First-principles data

DFT-r2SCAN predicts that trigonal BaGaPO (space group P3m1) (300 K) has a κ_L of 5.1 W m-1 K-1, an isotope-pure lattice thermal conductivity (LTC) of 5.1 W m-1 K-1, a κ_L at 100 nm grain size of 3.4 W m-1 K-1, a thermal diffusivity of the lattice of 3.0 mm²/s, a heat capacity at constant volume (C_v) of 1.69 MJ/(m³ K) and a heat-capacity-weighted anharmonic phonon linewidth as a percentage of frequency of 2.1.